DFT results

formula & symmetry & theory & correction by diffusion Monte Carlo to the cohesive energy [eV per atom] \\
\hline
Cs4(CN)Cl3 & Aem2 & diffusion Monte Carlo on cohesion (with LDA's fixed nodes, against r2SCAN) & 0.10 \\
L-SbOF & Pnma & diffusion Monte Carlo on cohesion (with LDA's fixed nodes, against r2SCAN) & 0.03 \\
K6Be4O(CO3)6 & R-3 & diffusion Monte Carlo on cohesion (with LDA's fixed nodes, against r2SCAN) & -0.10 \\